Simulation summary

## As1 Ba1 In1 O1 (space group Pmc2_1)
r2SCAN+rVV10 results
electrons per atom (filled shells, Ba 5p): 5.9
band centre from the valence band top (filled shells, Ba 5p): -12.80 eV
electrons per atom (filled shells, In 5s): 0.9
band centre from the valence band top (filled shells, In 5s): -6.03 eV
electrons per atom (filled shells, In 5p): 1.3
band centre from the valence band top (filled shells, In 5p): -3.98 eV

## lithium orthoantimonate (Li3SbO4) (space group P-43n)
r2SCAN meta-GGA results
mean electron effective mass: 0.52 electron masses